Task: estimate the r2SCAN+U, harmonic result for LuTiO3 perovskite.
Answer: ratio of the lowest phonon gap's upper edge to its lower (1 if there is no gap) by r2SCAN+U 1, zero-point energy by r2SCAN+U 62.2 meV per atom and vibrational entropy at 298 K by r2SCAN+U 101.5 J/(mol K)

Task: estimate the harmonic phonons (r2SCAN+U, with PBEsol+U's Born charges) result for Li3CoF6 in Pna2_1.
Answer: ratio of the lowest phonon gap's upper edge to its lower (1 if there is no gap) by r2SCAN+U 1, zero-point energy by r2SCAN+U 57.6 meV per atom, vibrational entropy at 298 K by r2SCAN+U 205 J/(mol K) and harmonic heat capacity at 298 K by r2SCAN+U 204 J/(mol K)

Q: What does harmonic phonons (r2SCAN+U, with PBEsol+U's Born charges) give for O3-NaVO2?
A: The ratio of the lowest phonon gap's upper edge to its lower (1 if there is no gap) by r2SCAN+U is 1, the zero-point energy by r2SCAN+U is 64.2 meV per atom, the vibrational entropy at 298 K by r2SCAN+U is 69.6 J/(mol K) and the harmonic heat capacity at 298 K by r2SCAN+U is 78.4 J/(mol K).

Task: estimate the harmonic phonons (r2SCAN+U, with PBEsol+U's Born charges) result for Li2CrO3 in Fddd.
Answer: ratio of the lowest phonon gap's upper edge to its lower (1 if there is no gap) by r2SCAN+U 1, zero-point energy by r2SCAN+U 75.1 meV per atom, vibrational entropy at 298 K by r2SCAN+U 85.2 J/(mol K) and harmonic heat capacity at 298 K by r2SCAN+U 108.6 J/(mol K)

Q: What does harmonic phonons (r2SCAN+U, with PBEsol+U's Born charges) give for rocksalt MnO?
A: The ratio of the lowest phonon gap's upper edge to its lower (1 if there is no gap) by r2SCAN+U is 1, the zero-point energy by r2SCAN+U is 49.6 meV per atom, the vibrational entropy at 298 K by r2SCAN+U is 46.0 J/(mol K) and the harmonic heat capacity at 298 K by r2SCAN+U is 42.8 J/(mol K).
In experiments on MnO (Fm-3m), the standard entropy is 14.3 cal/(mol K) (298 K, nonstoichiometric compound) and the heat capacity is 44.76 J/(mol K) (298 K).